Calculated properties

- Ta-Co compound Ta4Co3 in P6/mmm: r2SCAN interband ε2 (0.5 eV) 115, interband ε2 (0.75 eV) 69, interband ε2 (1 eV) 53, interband ε2 (1.25 eV) 45, interband ε2 (1.5 eV) 35, interband ε2 (2 eV) 28
- Ca-Sc-Ti-Pt compound CaScTiPt2 in I-4m2: r2SCAN interband ε2 (3 eV) 8.1, interband ε2 (5 eV) 9.5
- calcium nickel arsenide CaNiAs2 in I-4m2: r2SCAN interband ε2 (3 eV) 8.9, interband ε2 (5 eV) 7.7
- ZrRuZn2 in Pmmn: r2SCAN interband ε2 (0.5 eV) 46, interband ε2 (0.75 eV) 33, interband ε2 (1 eV) 19, interband ε2 (1.25 eV) 19, interband ε2 (1.5 eV) 21, interband ε2 (2 eV) 26